Computed values

Q: What does PET-MAD-S 1.6 (machine-learned potential) give for Hf2ZrNb2N5 (I4mm)?
A: The conventional cell volume is 228.5 Å³ and the number of atoms in the cell is 20.

Q: What does MACE-MPA-0 (machine-learned potential) give for PtPdSi2 (Cc)?
A: The conventional cell volume is 478.5 Å³, the number of formula units Z is 8 and the volume per atom is 14.95 Å³.